* (100) Cs1 Nb1 Te4 Tl2 surface in I-42m, #121, 20.5 Å film: SCAN+rVV10 computed min. direct gap 1.412 eV
* Cu3 Mg1 P2 in C2/m, #12: DFT (r2SCAN) ħω_p 3.16 eV, root mean square (RMS) electron velocity on the Fermi surface 5.08 ×10⁵ m/s, figure of merit ρ<sub>0λ</sub> 27.3 ×10⁻¹⁶ Ω m², minimum plasma frequency 2.87 eV, maximum plasma frequency 3.52 eV, ρλ along the most favorable axis 24.2 ×10⁻¹⁶ Ω m²
* Al3 Ir1 Sc2 in P6<sub>3</sub>/mmc, #194: DFT (r2SCAN) formation energy -0.87 eV atom⁻¹
* stillwellite-type LaSiBO<sub>5</sub> in P3<sub>1</sub>, #144: DFT (r2SCAN) mean Bader charge on lanthanum atoms 2.30 e, mean Bader charge on silicon atoms 3.31 e, mean Bader charge on boron atoms 2.44 e, mean Bader charge on oxygen atoms -1.61 e